{"formula": "Al1 Ga1 I3 Tl1(012) slab", "sg": "P21/m, No. 11", "xc": "r2SCAN+rVV10", "surface energy γ [J m-2]": 0.22}
{"formula": "MnCrO4", "sg": "Cmcm", "case": "(112) surface, ending in O over O, O and CrO", "xc": "r2SCAN+U", "surface energy γ [J m-2]": 0.53}
{"formula": "Cu4 Gd1 In1(110) slab", "sg": "F-43m, No. 216", "case": "terminated by a half layer of Cu, with GdCu2In beneath", "xc": "DFT (r2SCAN)", "surface energy γ [J m-2]": 1.51}
{"formula": "TiCrMnC", "sg": "P4/nmm", "case": "(110) surface", "xc": "DFT (PBEsol)", "surface energy γ [J m-2]": 2.45}